Q: What does r²SCAN give for Pd₅LiSe (space group P4/mmm, tetragonal)?
A: The D_calc is 9.42 g/cm³, the decomposition energy (negative if stable) is 91 meV per atom, the cohesion energy is 3.79 eV atom⁻¹ and the DOS(EF) is 0.37 per eV per atom.

Task: estimate the r²SCAN result for CdIr₂Zr₂ (space group Immm, orthorhombic).
Answer: D_calc 11.94 g/cm³, decomposition energy (negative if stable) 123 meV per atom, cohesion energy 5.99 eV atom⁻¹ and DOS(EF) 0.64 per eV per atom

Task: estimate the r²SCAN result for CrNaGe₂O₆ pyroxene.
Answer: D_calc 4.60 g/cm³, decomposition energy (negative if stable) -2 meV per atom and cohesion energy 4.97 eV atom⁻¹

Task: estimate the r²SCAN result for Mo₅Ge₃ (space group I4/mcm, tetragonal).
Answer: D_calc 9.64 g/cm³, decomposition energy (negative if stable) 47 meV per atom, cohesion energy 5.08 eV atom⁻¹ and DOS(EF) 0.53 per eV per atom

Task: estimate the r²SCAN+rVV10 result for BiTh₂Sb₃ (space group P4̄m2, tetragonal).
Answer: D_calc 9.55 g/cm³, decomposition energy (negative if stable) 0 meV per atom, cohesion energy 4.82 eV atom⁻¹ and DOS(EF) 0.31 per eV per atom

Q: What does r²SCAN+rVV10 give for Rb3LaBr6 (space group R-3c)?
A: The D_calc is 3.65 g/cm³, the decomposition energy (negative if stable) is 48 meV per atom and the cohesion energy is 3.67 eV atom⁻¹.

Q: What does r²SCAN give for CuKCl₂ (space group I4̄2m, tetragonal)?
A: The D_calc is 2.75 g/cm³ and the decomposition energy (negative if stable) is 15 meV per atom.

Task: estimate the GGA-PBE result for K₂S₃O₁₀ (space group C2, monoclinic).
Answer: D_calc 2.07 g/cm³ and cohesion energy 4.30 eV atom⁻¹

Task: estimate the r²SCAN result for MoCsSe₂ (space group Immm, orthorhombic).
Answer: D_calc 4.48 g/cm³, decomposition energy (negative if stable) 211 meV per atom and cohesion energy 3.63 eV atom⁻¹

Task: estimate the r²SCAN+U result for MnSbO₃ (space group Pnma, orthorhombic).
Answer: D_calc 6.11 g/cm³ and decomposition energy (negative if stable) 173 meV per atom

Q: What does r²SCAN+U give for Mn₆Rb₅F₁₇ (space group Immm, orthorhombic)?
A: The D_calc is 3.97 g/cm³ and the decomposition energy (negative if stable) is 47 meV per atom.

Task: estimate the r²SCAN result for GdCd4In (space group F-43m).
Answer: D_calc 8.31 g/cm³, cohesion energy 1.89 eV atom⁻¹ and DOS(EF) 0.52 per eV per atom

Task: estimate the r²SCAN result for SrZnGa (space group P63/mmc).
Answer: D_calc 4.94 g/cm³, decomposition energy (negative if stable) 16 meV per atom, cohesion energy 2.44 eV atom⁻¹ and DOS(EF) 0.73 per eV per atom

As measured, Gd2S3 (Pnma) has a density of 6.19 g/cm³ (orthorhombic).
Task: estimate the GGA-PBE result for alpha-Gd₂S₃.
Answer: D_calc 6.11 g/cm³ and cohesion energy 5.41 eV atom⁻¹

Q: What does r²SCAN give for spinel MgLu₂Se₄?
A: The D_calc is 6.10 g/cm³, the decomposition energy (negative if stable) is -9 meV per atom and the cohesion energy is 4.85 eV atom⁻¹.

Q: What does r²SCAN give for MnCa₃N₃ (space group P6₃/m, hexagonal)?
A: The D_calc is 3.25 g/cm³, the decomposition energy (negative if stable) is 24 meV per atom and the cohesion energy is 4.43 eV atom⁻¹.

Q: What does GGA-PBE give for RhMn₃N (space group P4̄m2, tetragonal)?
A: The D_calc is 8.08 g/cm³, the decomposition energy (negative if stable) is -23 meV per atom, the cohesion energy is 4.83 eV atom⁻¹ and the DOS(EF) is 0.59 per eV per atom.

Q: What does GGA-PBEsol give for Zr₂H₃ (space group Ia3̄d, cubic)?
A: The D_calc is 6.09 g/cm³ and the DOS(EF) is 0.37 per eV per atom.

Task: estimate the r²SCAN result for NiK₄O₄ (space group P1̄, triclinic).
Answer: D_calc 2.83 g/cm³, decomposition energy (negative if stable) 13 meV per atom and cohesion energy 3.46 eV atom⁻¹

Task: estimate the r²SCAN result for TaAcO₄ (space group P2₁/c, monoclinic).
Answer: D_calc 9.12 g/cm³, decomposition energy (negative if stable) 13 meV per atom and cohesion energy 7.33 eV atom⁻¹

Q: What does r²SCAN give for Al₂BaS₄ (space group I422, tetragonal)?
A: The D_calc is 2.94 g/cm³, the decomposition energy (negative if stable) is 11 meV per atom and the cohesion energy is 4.73 eV atom⁻¹.

Task: estimate the r²SCAN result for Sn₂AgNa₃O₆ (space group C2/m, monoclinic).
Answer: D_calc 5.68 g/cm³, decomposition energy (negative if stable) 40 meV per atom and cohesion energy 4.13 eV atom⁻¹

Q: What does r²SCAN+rVV10 give for Fe₂CuLiSe₄ (space group Pc, monoclinic)?
A: The D_calc is 4.76 g/cm³, the decomposition energy (negative if stable) is 16 meV per atom and the cohesion energy is 3.84 eV atom⁻¹.

When Gd(OH)3 (P63/m) is measured, the density is 5.56 g/cm³.
Task: estimate the GGA-PBE result for Gd(OH)3 (space group P63/m).
Answer: D_calc 5.33 g/cm³, decomposition energy (negative if stable) 17 meV per atom and cohesion energy 4.74 eV atom⁻¹

Q: What does GGA-PBE give for Cu₂Sr₂S₃ (space group R3̄m, rhombohedral) (without spin polarization)?
A: The D_calc is 4.44 g/cm³ and the cohesion energy is 4.04 eV atom⁻¹.

Task: estimate the r²SCAN result for IrMo₆Si (space group Pm3̄, cubic).
Answer: D_calc 11.03 g/cm³, decomposition energy (negative if stable) 29 meV per atom, cohesion energy 5.92 eV atom⁻¹ and DOS(EF) 0.47 per eV per atom

Task: estimate the r²SCAN result for Y2MgNiCd (space group Cmcm).
Answer: D_calc 5.34 g/cm³, decomposition energy (negative if stable) 59 meV per atom, cohesion energy 3.41 eV atom⁻¹ and DOS(EF) 0.44 per eV per atom

Experimentally, BiTe (tsumoite, P-3m1) has a density of 8.16 g/cm³ (measured specific gravity).
Q: What does r²SCAN+rVV10 give for BiTe (space group Fm3̄m, cubic)?
A: The D_calc is 8.40 g/cm³, the decomposition energy (negative if stable) is 159 meV per atom, the cohesion energy is 2.60 eV atom⁻¹ and the DOS(EF) is 0.70 per eV per atom.

Q: What does r²SCAN+rVV10 give for ReCsCl₄ (space group P4/mmm, tetragonal)?
A: The D_calc is 3.33 g/cm³, the decomposition energy (negative if stable) is 108 meV per atom and the cohesion energy is 3.72 eV atom⁻¹.

Task: estimate the r²SCAN+rVV10 result for SnTl₄Se₃S (space group Cc, monoclinic).
Answer: D_calc 7.38 g/cm³, decomposition energy (negative if stable) 10 meV per atom and cohesion energy 3.15 eV atom⁻¹

Q: What does GGA-PBE give for BiTi₆Sb (space group R3̄, rhombohedral)?
A: The D_calc is 7.01 g/cm³, the cohesion energy is 4.86 eV atom⁻¹ and the DOS(EF) is 1.71 per eV per atom.

Q: What does r²SCAN give for Cr3O2 (space group Cccm)?
A: The D_calc is 4.89 g/cm³, the decomposition energy (negative if stable) is 452 meV per atom, the cohesion energy is 4.39 eV atom⁻¹ and the DOS(EF) is 0.11 per eV per atom.